Hf2BiP [R3m]
functional: DFT-r2SCAN
average Hf Bader charge: 1.57 e
average Bi Bader charge: -1.14 e
average P Bader charge: -2.01 e

Ga8 Y3 Zn3 [Immm, #71]
functional: DFT-r2SCAN
average Y Bader charge: 1.57 e
average Zn Bader charge: -0.22 e
average Ga Bader charge: -0.50 e